Computed values

Zr3Zn3N (space group Fd-3m, no. 227), F interstitial; r²SCAN; binding energy of one added F atom 3.71 eV; volume that one added F atom takes up 1.0 Å³; change of the cell's net moment with one F atom added 0.00 μB